At the optB86b-vdW level, SiH₂F₂ (space group Amm2) shows a computed energy gap of 6.13 eV.
At the BLYP level, AlB₂N₂P (space group P3m1) shows an effective mass of electrons of 0.43 m_0.
At the HSE06 hybrid DFT level, Sr₂LaInS₄ (space group Cmmm) shows a computed energy gap of 1.62 eV.
At the r2SCAN meta-GGA level, K₂SrHgF₆ (space group P2₁/c) shows a computed direct gap Eg^dir of 4.09 eV.
According to r2SCAN meta-GGA, Heusler Ru₂NbGa has a density ρ of 10.38 g/cm^3, a cohesive energy of 6.05 eV per atom and a total density of states (TDOS) at EF of 0.043 per eV per atom.
According to PBE+D3(BJ), a two-dimensional crystal of WMoS₂Se₂ (space group Pm) (2 ML) has a cleaving energy of 0.62 J/m^2.
Experimentally, BeTe (F-43m) at ambient pressure has a refractive index of 2.65 (at 589 nm). Experimentally, BeTe (zinc blende, F-43m) at ambient pressure has an electronic permittivity of 7 (298 K, infrared reflection). At the DFT (PBEsol) level, zinc-blende BeTe (under 2 GPa) shows an orientationally averaged electronic relative permittivity εr,∞ of 7.683, a static refractive index n(0) averaged over directions of 2.772 and a birefringence Δn (ne − no) of 0.000.
At the HSE06 hybrid DFT level, ordered Cs₀.₅Rb₁.₅O (space group R-3m) shows a magnetization M of 0.00 μ_B/atom.